First-principles data

Ag2HfGeO5 (space group P41, no. 76) | DFT (r2SCAN) | calculated Eg^dir: 1.53 eV
ReSi (space group P213) | revPBE | E_form: -0.3 eV/atom; vs expt.: formation enthalpy -52.9 kJ/mol, or -0.274 eV/atom (298 K)
TlCm3O6 (space group Cmc21, no. 36) | DFT (r2SCAN) | mean Bader effective charge QB of Tl: 1.39 e | Bader partial charge averaged over Cm sites: 2.10 e | mean Bader effective charge QB of O: -1.28 e
Li2BeSiS4 (space group I-4, no. 82), at 600 K | DFT (r2SCAN) | frequency below which phonons contribute 50% of κL: 74 1/cm | frequency below which phonons contribute 90% of κL: 178 1/cm
monoclinic Ga2O3, C–Ge defect pair (CO–GeGa) | PBE0 (remark: the host may rearrange around C_O–Ge_Ga(+7); C_O–Ge_Ga(+7) may not be converged; C_O–Ge_Ga(+5) may not be converged; the host may rearrange around C_O–Ge_Ga(+5)) | (+5/+7) CTL above the VBM: 1.27 eV
Sr3Co2O5Cl2 (space group Imm2, no. 44) | r2SCAN+U | ratio of bulk modulus to shear modulus: 1.67 | vl: 5.16 km/s | transverse sound velocity: 2.97 km/s | average acoustic velocity: 3.30 km/s | Debye temperature: 396 K | minimum phonon thermal conductivity: 1.0 W/(m K)
zircon-type HfSiO4, La–La defect pair (LaHf–LaHf) | hybrid DFT (HSE06) (remark: shallow levels aren't counted) | highest stable charge state: 1 e | q_min (most negative stable charge): -2 e
Nb3Co2Si (space group Fd-3m, no. 227) | r2SCAN + SOC | magnetization due to electron spin: 0.32 T